r²SCAN gives the manganese osmium silicide Mn<sub>3</sub>Os<sub>2</sub>Si in Immm an enthalpy of formation of -0.23 eV per atom.